Calculated properties

| Formula | Space group | Case | Functional | Remark | Result |
|---|---|---|---|---|---|
| YNiSb | F-43m | interstitial H, in the growth that favours it most | r2SCAN with HSE06 band edges | further charges may be stable | formation energy (EF = Eg/2) 1.45 eV |
| Ag4CuIn | P3m1 | - | SevenNet-0 (machine-learned potential) | without LO-TO splitting | highest-frequency Γ mode without LO–TO splitting 189 cm⁻¹ |